Calculated properties

formula & symmetry & theory & remark & result \\
\hline
RuRhAl2 & Fm-3m & MS2 & - & cell volume V (Z = 4) 211.9 Å³ \\
MnPt & Pmma & HSEsol & not the ground state; doubtful & cell volume V (Z = 2) 59.65 Å³ \\
CaAu2SiGe & Fmm2 & DFT (PBEsol) & - & cell volume V (Z = 4) 388.3 Å³ \\
ZrTi2InC & P4/mmm & rev-vdW-DF2 & - & cell volume V (5 atoms) 81.93 Å³ \\